Calculated properties

Calculations on Y12Co6Si (Im-3) with r2SCAN meta-GGA yield a computed electronic band gap of 0.00 eV.
Calculations on PtSbAs (P213) with GW (G0W0 from r2SCAN) yield a computed electronic band gap of 0.57 eV.
Calculations on Zr2RuSb2 (R3m) with r2SCAN meta-GGA yield a computed electronic band gap of 0.21 eV.
Calculations on cubic Sc3In with r2SCAN meta-GGA yield a computed electronic band gap of 0.00 eV.
With DFT-LDA, we obtain for a sheet of Sb2S3 (-1.6% uniaxial strain along a shortest lattice vector) a computed electronic band gap of 1.30 eV.
Calculations on Ti2SnS6 (P-3m1) with HSE06 hybrid DFT yield a computed electronic band gap of 1.04 eV.
Calculations on CoNi9Ge2 (P4/mmm) with r2SCAN meta-GGA yield a computed electronic band gap of 0.00 eV.
Calculations on NaCa7(O2)8 (P1) with r2SCAN0 yield a computed electronic band gap of 2.82 eV.
With HSE06 hybrid DFT, we obtain for SrTa2Nb2O11 (Cm) a computed electronic band gap of 4.78 eV.
Calculations on KTaP2 (I-42d) with vdW-DF2 yield a computed electronic band gap of 0.82 eV.
With HSE06 hybrid DFT, we obtain for RaRu2As2 (I4/mmm) a computed electronic band gap of 0.00 eV.
Calculations on La4AgAl (P4/mmm) with HSE06 hybrid DFT yield a computed electronic band gap of 0.00 eV.